Calculated properties

We ran DFT-r2SCAN on Ca2ZrTiAs4 (space group P2/m, no. 10) and found that its unscreened plasma energy of the conduction electrons is 2.25 eV, its unscreened plasma energy (minimum over polarisation directions) is 1.92 eV, its lowest plasmon energy is 16.73 eV, its percentage of solar radiation absorbed by an opaque slab is 58 %, its VLT (10 nm film) is 47 % and its hyperbolic bandwidth is 0.00 eV.

We ran DFT-r2SCAN on Sc3BiAsO (space group P21/m, no. 11) and found that its unscreened plasma energy of the conduction electrons is 2.05 eV, its unscreened plasma energy (minimum over polarisation directions) is 1.45 eV, its lowest plasmon energy is 14.84 eV, its percentage of solar radiation absorbed by an opaque slab is 63 %, its VLT (10 nm film) is 35 % and its hyperbolic bandwidth is 0.00 eV.

We ran DFT-r2SCAN on YPd2Al5 (space group Immm, no. 71) and found that its unscreened plasma energy of the conduction electrons is 5.22 eV, its unscreened plasma energy (minimum over polarisation directions) is 4.89 eV, its lowest plasmon energy is 15.13 eV, its percentage of solar radiation absorbed by an opaque slab is 39 %, its VLT (10 nm film) is 16 % and its hyperbolic bandwidth is 0.00 eV.

When ZrPt6In (space group P4/mmm) is calculated with DFT-r2SCAN, the unscreened plasma energy of the conduction electrons is 3.67 eV, the unscreened plasma energy (minimum over polarisation directions) is 3.59 eV, the lowest plasmon energy is 20.59 eV, the percentage of solar radiation absorbed by an opaque slab is 42 %, the VLT (10 nm film) is 14 % and the hyperbolic bandwidth is 0.00 eV.